DFT results

Task: estimate the r2SCAN+rVV10 result for FrCuNpTe3 in Cmcm.
Answer: distance to the convex hull 0.0 meV per atom, mass density 7.09 g/cc and E_form (SOC) -0.975 eV/atom

Q: What does r2SCAN meta-GGA give for Nd3MnGaS7 in P6_3 (remark: 4f levels left out)?
A: The distance to the convex hull is 0.0 meV per atom, the mass density is 4.86 g/cc and the μ_net without 4f moments is 0.00 μB per formula unit.